DFT results

Q: What does DFT-HSE06 give for RbVN<sub>2</sub> (Fd-3m)?
A: The cell volume (Z = 8) is 552.1 Å³.

Q: What does SevenNet-l3i5 (machine-learned potential) give for Ru<sub>4</sub>GeC<sub>3</sub> (R3m)?
A: The cell volume (hexagonal axes) is 319.5 Å³, the number of formula units Z is 3 and the volume per atom is 13.31 Å³.

Q: What does DFT-PBEsol give for W<sub>7</sub>Ta (Pm-3)?
A: The cell volume is 129.4 Å³ and the number of formula units Z is 1.

Q: What does DFT-r2SCAN give for L21 Ru<sub>2</sub>FeSi?
A: The cell volume is 202.9 Å³ and the number of atoms in the cell is 16.

Q: What does PET-OMAD-S (machine-learned potential) give for Sc8AlInN10 (R-3m)?
A: The cell volume (hexagonal axes, 60 atoms) is 659.9 Å³.

Q: What does rev-vdW-DF2 give for NbTe<sub>2</sub>Se (Pm)?
A: The cell volume (Z = 2) is 204.4 Å³.

Task: estimate the r2SCAN+rVV10 result for NdAgThTe<sub>4</sub> (P2/m).
Answer: cell volume (14 atoms) 494.2 Å³

Q: What does DFT-r2SCAN give for K<sub>5</sub>GaSn<sub>2</sub> (P2<sub>1</sub>/m)?
A: The cell volume (16 atoms) is 678.6 Å³ and the volume per atom is 42.41 Å³.

Task: estimate the r2SCAN+rVV10 result for Na<sub>2</sub>SiTeSe<sub>2</sub> (Cmc2<sub>1</sub>).
Answer: cell volume (24 atoms) 725.3 Å³

Task: estimate the DFT-PBEsol result for Hf<sub>2</sub>AsP (P6<sub>3</sub>/mmc).
Answer: cell volume 146.1 Å³ and number of formula units Z 2

Task: estimate the r2SCAN+U result for Ba2FeRuO6 (P-6m2).
Answer: cell volume (20 atoms) 276.8 Å³

Task: estimate the OFR2 result for ZrIr (Pm-3m).
Answer: cell volume 35.26 Å³, number of atoms in the cell 2 and volume per atom 17.63 Å³

Q: What does r2SCAN+rVV10 give for K3Y3US8 (R-3m, no. 166)?
A: The cell volume (hexagonal axes, 45 atoms) is 1229 Å³.

Q: What does DFT-r2SCAN give for Pb(SeO<sub>3</sub>)<sub>2</sub> (P2<sub>1</sub>/c)?
A: The cell volume is 291.2 Å³ and the number of atoms in the cell is 18.

Task: estimate the EAM (force field) result for TaCu2 (P6/mmm).
Answer: cell volume 41.14 Å³ and number of atoms in the cell 3

Q: What does r2SCAN+D3(BJ) give for HfSbO<sub>4</sub> (C2/m)?
A: The cell volume is 167.1 Å³, the number of atoms in the cell is 12 and the volume per atom is 13.93 Å³.

Task: estimate the DFT-r2SCAN result for TiMoN (I41md).
Answer: cell volume 144.1 Å³ and number of formula units Z 4

Task: estimate the MACE-MPA-0 (machine-learned potential) result for gamma′-TiCo<sub>3</sub>.
Answer: cell volume (4 atoms) 46.68 Å³

Task: estimate the DFT-r2SCAN result for CdZn3O4 (P-4m2).
Answer: cell volume 103.1 Å³ and number of formula units Z 1

Q: What does DFT-PBE give for Rb<sub>3</sub>YH<sub>6</sub> (P2<sub>1</sub>/c)?
A: The cell volume (20 atoms) is 458.6 Å³.

Task: estimate the DFT (LDA) result for CaCuO<sub>2</sub> (P4/mmm).
Answer: cell volume 44.44 Å³ and number of formula units Z 1

Task: estimate the MACE-MPA-0 (machine-learned potential) result for Na<sub>8</sub>Ti<sub>3</sub>SnO<sub>12</sub> (C2).
Answer: cell volume 562.7 Å³, number of formula units Z 2 and volume per atom 11.72 Å³

Task: estimate the r2SCAN+rVV10 result for FePb<sub>2</sub>Sb (C2/m).
Answer: cell volume 4333 Å³ and number of atoms in the cell 160

Q: What does DFT-r2SCAN give for Nb<sub>5</sub>Mn (P4/mmm)?
A: The cell volume (Z = 1) is 100.5 Å³ and the volume per atom is 16.74 Å³.

Task: estimate the BLYP result for Ga<sub>4</sub>Cd (C2/m) (remark: doubtful: it relaxed to a cell whose proportions differ from the given one's by over 8%).
Answer: cell volume (10 atoms) 243.2 Å³

Task: estimate the DFT-r2SCAN result for MgSnTe<sub>2</sub> (R-3m).
Answer: cell volume (hexagonal axes, Z = 3) 355.5 Å³

Task: estimate the PET-OMat-S (machine-learned potential) result for RuTeSe (P213).
Answer: cell volume 242.5 Å³ and number of atoms in the cell 12

Q: What does MACE-MPA-0 (machine-learned potential) give for stannite Cu<sub>2</sub>CdSiTe<sub>4</sub> (I-42m)?
A: The cell volume is 465.3 Å³, the number of formula units Z is 2 and the volume per atom is 29.08 Å³.

Q: What does PET-MAD-S 1.6 (machine-learned potential) give for Na2PdH2 (I4/mmm)?
A: The cell volume (10 atoms) is 139.4 Å³.

Q: What does MACE-MPA-0 (machine-learned potential) give for La6BiSbS6 (Cm)?
A: The cell volume is 946.2 Å³ and the number of atoms in the cell is 28.

Q: What does DFT-PBE give for Ba2ZrTiO6 (Amm2)?
A: The cell volume (20 atoms) is 287.4 Å³.

Q: What does DFT-HSE06 give for YZr<sub>5</sub>Al<sub>4</sub> (P4/mmm)?
A: The cell volume (Z = 1) is 206.8 Å³.